Calculated properties

DFT-r2SCAN run on Hf3FeIr2 in Cmmm finished: electronic density of states at the Fermi level N(E_F) = 0.56 per eV per atom
DFT-r2SCAN run on orthorhombic yttrium ruthenium silicide Y3Ru4Si12 in Cmce, #64 finished: electronic density of states at the Fermi level N(E_F) = 0.20 per eV per atom
DFT-r2SCAN run on tetragonal intermetallic BaAu3Al4 in P4/mmm, #123 finished: electronic density of states at the Fermi level N(E_F) = 0.39 per eV per atom
r²SCAN+rVV10 run on Ho6FeBi2 in P-62m finished: electronic density of states at the Fermi level N(E_F) = 0.69 per eV per atom